According to r2SCAN+U, CoSnO3 (space group R-3) (at 300 K) has an a-axis κph within one 100 nm crystallite of 6.3 W m⁻¹ K⁻¹, a lattice contribution to the thermal conductivity along b within one grain of size 100 nm of 6.3 W m⁻¹ K⁻¹ and an intragrain lattice thermal conductivity along c for a grain size of 100 nm of 5.2 W m⁻¹ K⁻¹. According to DFT-LDA, the rubidium lithium platinum fluoride RbLiPtF₆ (space group P312) (remark: doubtful) has a reciprocal of the direction-averaged inverse hole effective mass of 5.585 m_e.